DFT results

Ba₃Hf₂O₇ (I4/mmm), temp. 600 K by DFT-r2SCAN -> lattice thermal conductivity within one 100 nm grain (a) 2.2 W/(m K), lattice thermal conductivity within one 100 nm grain (b) 2.2 W/(m K), lattice thermal conductivity within one 100 nm grain (c) 1.3 W/(m K)
Cu₂FeSiSe₄ (I4̄2m), temp. 300 K by DFT-r2SCAN -> lattice thermal conductivity within one 100 nm grain (a) 3.0 W/(m K), lattice thermal conductivity within one 100 nm grain (b) 3.0 W/(m K), lattice thermal conductivity within one 100 nm grain (c) 2.3 W/(m K)
SrRuTeO6 (P312), at 600 K by DFT-r2SCAN -> lattice thermal conductivity within one 100 nm grain (a) 2.6 W/(m K), lattice thermal conductivity within one 100 nm grain (b) 2.6 W/(m K), lattice thermal conductivity within one 100 nm grain (c) 1.3 W/(m K)
Ca₆S₅ (C2/m), temp. 600 K by r2SCAN+rVV10 -> lattice thermal conductivity within one 100 nm grain (a) 4.1 W/(m K), lattice thermal conductivity within one 100 nm grain (b) 3.8 W/(m K), lattice thermal conductivity within one 100 nm grain (c) 4.1 W/(m K)